[r2SCAN + SOC] orthorhombic SrCaCuO3 in #44: copper orbital moment m_orb for S ∥ c = 0.016 μB, orbital magnetic moment of copper with spins along the b axis = 0.016 μB
[r2SCAN + SOC] Co4NiGa5 in P4/mmm: orbital moment of Ni for a-axis magnetisation = 0.006 μB, nickel orbital moment m_orb for S ∥ c = 0.001 μB
[r2SCAN + SOC] HgMnSe2 in R-3m: mercury orbital moment m_orb for S ∥ c = 0.001 μB, orbital moment of Hg for a-axis magnetisation = 0.003 μB
[r2SCAN + SOC] BaMnIrO6 in P312: orbital moment μL of Mn with magnetisation parallel to [1 −1 0] = -0.017 μB
[r2SCAN + SOC] orthorhombic TiCr2B4 in #71: chromium orbital moment m_orb for S ∥ c = -0.010 μB
[r2SCAN + SOC] tetragonal V2CrFe in #123: vanadium orbital moment m_orb for S ∥ c = -0.022 μB, orbital moment of V for a-axis magnetisation = -0.022 μB
[r2SCAN + SOC] tetragonal TaFe2Pt9 in #123: orbital moment of Ta for a-axis magnetisation = -0.004 μB, orbital magnetic moment of tantalum with spins along the b axis = 0.001 μB
[r2SCAN + SOC] tetragonal TaCo9Al2 in #123: aluminum orbital moment m_orb for S ∥ c = -0.002 μB, orbital moment of Al for a-axis magnetisation = -0.003 μB
[r2SCAN + SOC] MnNi2Au in I4/mmm: gold orbital moment m_orb for S ∥ c = 0.024 μB, orbital moment of Au for a-axis magnetisation = 0.030 μB
[r2SCAN + SOC] orthorhombic NbFeCoIr in #47: orbital magnetic moment of iron with spins along the b axis = 0.056 μB
[r2SCAN + SOC] triclinic LiVHP2O7 in #2: orbital moment of V with magnetisation in the [1 0.26 0.66] direction = -0.028 μB
[r2SCAN + SOC] tetragonal MgFeRu2C in #123: orbital moment of Fe for a-axis magnetisation = 0.046 μB
[r2SCAN + SOC] orthorhombic Fe2CoSi in #71: cobalt orbital moment m_orb for S ∥ c = 0.038 μB, orbital magnetic moment of cobalt with spins along the b axis = 0.055 μB
[r2SCAN + SOC] tetragonal LiMnVF6 in #102: vanadium orbital moment m_orb for S ∥ c = -0.038 μB, orbital moment of V for a-axis magnetisation = -0.032 μB
[r2SCAN + SOC] Sc2CoPtC in P4/mmm: platinum orbital moment m_orb for S ∥ c = 0.072 μB
[r2SCAN + SOC] cubic Cr2MnFe in #216: orbital moment of Mn for a-axis magnetisation = 0.006 μB, orbital moment of Fe for a-axis magnetisation = 0.026 μB
[r2SCAN + SOC] hexagonal Zr6FeAg2 in #189: orbital moment μL of Fe with magnetisation parallel to [120] = 0.019 μB
[r2SCAN + SOC] tetragonal MgCo2In5 in #84: cobalt orbital moment m_orb for S ∥ c = 0.032 μB, orbital moment of Co for a-axis magnetisation = 0.042 μB
[r2SCAN + SOC] orthorhombic Zr4Co3Ni in #25: orbital moment of Ni for a-axis magnetisation = 0.006 μB, nickel orbital moment m_orb for S ∥ c = 0.004 μB
[r2SCAN + SOC] Ni2RhZn in Cmmm: orbital magnetic moment of nickel with spins along the b axis = 0.028 μB, orbital moment of Ni for a-axis magnetisation = 0.025 μB
[r2SCAN + SOC] monoclinic Zr2Co2Ga in #15: orbital magnetic moment of zirconium with spins along the b axis = -0.001 μB, orbital magnetic moment of cobalt with spins along the b axis = 0.046 μB
[r2SCAN + SOC] trigonal VMo2NiP4 in #164: orbital moment of V for a-axis magnetisation = -0.005 μB
[r2SCAN + SOC] hexagonal Hf6MnGa2 in #189: orbital moment μL of Mn with magnetisation parallel to [210] = -0.047 μB
[r2SCAN + SOC] orthorhombic CaV2O4 in #20: vanadium orbital moment m_orb for S ∥ c = -0.031 μB
[r2SCAN + SOC] tetragonal YVSn in #129: vanadium orbital moment m_orb for S ∥ c = -0.040 μB, orbital moment of V for a-axis magnetisation = -0.040 μB
[r2SCAN + SOC] MnAsSe in Pmn21: orbital magnetic moment of selenium with spins along the b axis = 0.000 μB, selenium orbital moment m_orb for S ∥ c = 0.003 μB
[r2SCAN + SOC] Co2Pd in Fd-3m: orbital moment of Co for a-axis magnetisation = 0.064 μB, orbital moment of Pd for a-axis magnetisation = 0.025 μB
[r2SCAN + SOC] Heusler Co2FeSi: orbital moment of Co for a-axis magnetisation = 0.036 μB, orbital moment of Fe for a-axis magnetisation = 0.037 μB
[r2SCAN + SOC] ScNi2B2 in I4/mmm: nickel orbital moment m_orb for S ∥ c = 0.004 μB, orbital moment of Ni for a-axis magnetisation = 0.004 μB
[r2SCAN + SOC] orthorhombic BaNiCrS3 in #63: orbital magnetic moment of nickel with spins along the b axis = 0.065 μB, nickel orbital moment m_orb for S ∥ c = 0.073 μB
[r2SCAN + SOC] cubic V3Fe in #225: orbital moment of Fe for a-axis magnetisation = 0.027 μB
[r2SCAN + SOC] cubic Hf4Fe7Si6 in #229: orbital moment of Hf for a-axis magnetisation = -0.004 μB